Crystal  Space group  Functional  Result
FeRuTe4  No. 10  r²SCAN  Fe–Te nearest-neighbor distance 2.55 Å; Ru–Te nearest-neighbor distance 2.64 Å
ordered Hf$_{0.125}$Ti$_{0.875}$N  Fm-3m  r²SCAN  Ti–N nearest-neighbor distance 2.10 Å; Hf–N nearest-neighbor distance 2.17 Å